First-principles data

GdCr3(BO3)4 [R32] by DFT-r2SCAN -> bulk modulus K 193 GPa
CaZnSn [P4/nmm] by DFT-r2SCAN -> DOS near E_F (about ±0.2 eV) 0.153 states/eV per atom, orientationally averaged unscreened plasma frequency 2.483 eV, basal-plane Drude plasma energy ħω_p 2.942 eV, Drude plasma energy ħω_p along the c axis 1.086 eV, ⟨ρλ⟩ (orientational average) 50.19 10⁻¹⁶ Ω m², ρ_0λ within the basal plane 38.61 10⁻¹⁶ Ω m²
P-3m1 Mg3Sb2(0001) on Fd-3m Ge(111) by r2SCAN+rVV10 -> ideal work of separation 1.22 J m-2, shortest nearest-neighbour distance across the interface 2.66 Å, dipole potential step across the interface -0.999 eV
C10H22MnN4O16P4 [P-1], P = 7.5 GPa by vdW-DF-C09 (remark: doubtful) -> electron band mass 8.36 m_e
SbAt3Cl8 [P-1] by r2SCAN+rVV10 -> average Sb Bader charge 2.32 e, average At Bader charge 0.53 e, average Cl Bader charge -0.49 e
RhPt3 [Pm-3m] by r2SCAN+SOC -> m_L(Rh) with spins along the a direction 0.054 Bohr magnetons, m_L(Pt) with spins along the a direction 0.069 Bohr magnetons
LaAg4Al2 [I4/mmm] by DFT-r2SCAN -> ΔH_f -0.3 eV atom⁻¹
Pd15InB8 [Cm], dilute In solute by DFT-r2SCAN -> solution energy E_sol of the solute 1.11 eV, E_sol(dopant) at the solubility limit 2.25 eV, volume change per dopant atom 6.6 Å^3, E_b (solute–vacancy) 1.18 eV
amorphous 79Al2O3-21Na2O (mol%) by r2SCAN with HSE06's shift (remark: a learned potential made the glass) -> calculated E_g (Tauc) 5.240 eV, refractive index at a wavelength of 633 nm 1.618
LaMg8Cu4 [I4/mmm] by DFT-r2SCAN -> mean atoms-in-molecules (AIM) basin volume for La 27.1 Å^3, mean atoms-in-molecules (AIM) basin volume for Mg 9.4 Å^3, mean atoms-in-molecules (AIM) basin volume for Cu 34.8 Å^3
Na2CuP [Cmcm] by DFT-r2SCAN -> NN Cu–P separation 2.22 Å, NN Na–P separation 2.94 Å
Ni4PdAlP [P4/mmm], (101) surface, outermost layer Pd, subsurface Ni by DFT-r2SCAN -> workfunction 4.3 eV
HfPd5In2 [I4/mmm] by DFT-r2SCAN -> N(E_F) 0.22 per eV per atom
Sb6O13 [Imm2] by DFT-r2SCAN -> average Sb Bader charge 2.77 e, average O Bader charge -1.28 e
Li2PdBr6 [P-31m], sheet, 3 layers by TASK -> surface electron affinity (EA) 5.9 eV
zinc-blende BN(110) deposited on trigonal CaO2H2(0001) by r2SCAN+rVV10 -> ideal work of separation 0.350 J m-2, shortest nearest-neighbour distance across the interface 1.96 Å, dipole potential step across the interface 0.563 eV
Mn2CoZn, (110) surface slab, around 8 angstroms thick, outermost zinc swapped out for germanium by DFT-PBEsol (remark: doubtful) -> workfunction 4.6 eV
spinel Yb2MnSe4 by r2SCAN+rVV10 -> spontaneous magnetization 0.24 T, spin polarization P at the Fermi energy 25 %
elpasolite Cs2NaLaBr6 [Fm-3m] by r2SCAN+rVV10 -> average Cs Bader charge 0.88 e, average Na Bader charge 0.87 e, average La Bader charge 1.99 e, average Br Bader charge -0.77 e
Na3Li2AgCl6 [C2/m] by DFT-HSE06 -> calculated VBM–CBM gap 5.0 eV
V3Mo2Ru [Cmmm] by DFT-r2SCAN -> average interband dielectric loss factor ε″ over the 800–2500 nm band 46
ScNiPd [C2/m] by DFT-r2SCAN -> L* 78, CIE 1976 a* coordinate 1, b* 1, C*_ab 2
Na2AgU2Se6 [C2/m] by DFT-HSE06 -> calculated minimum direct band gap 0.52 eV
RbScO2 [R-3m], at T = 600 K by DFT-r2SCAN -> a-axis lattice thermal conductivity 4.6 W/(m K), phonon thermal conductivity along b 4.6 W/(m K), c-axis phonon thermal conductivity k_ph 2.9 W/(m K)